Calculated properties

BiSn4Te2Se [P2/m]
functional: r2SCAN+rVV10
DOS(E<sub>F</sub>): 0.40 per eV per atom

Ti3 Zn1 [Pm-3m]
functional: DFT (r2SCAN)
DOS(E<sub>F</sub>): 0.91 per eV per atom